Calculated properties

Al$_2$MgSiN$_4$ (I$\bar{4}$2m), valence-band holes by HSE06 + spin-orbit coupling → Seebeck coefficient at 300 K (doping 1e+18 per cm³) 761 μV/K, Seebeck coefficient at 300 K (doping 1e+19 per cm³) 563 μV/K, Seebeck coefficient at 300 K (doping 1e+20 per cm³) 366 μV/K, Seebeck coefficient at 300 K (doping 1e+21 per cm³) 177 μV/K